| Formula | Space group | Method | Unit cell volume (36 atoms) [Å³] |
|---|---|---|---|
| monoclinic SnGeSi4O12 | C2 | rigid-ion Morse (force field) | 513.8 |